Computed values

PF3 (space group Pnma) by the Bethe-Salpeter equation for an X-ray absorption spectrum (on r2SCAN's bands) -> X-ray absorption cross section at the first maximum of the phosphorus K edge from the Bethe–Salpeter equation 1.28 Mb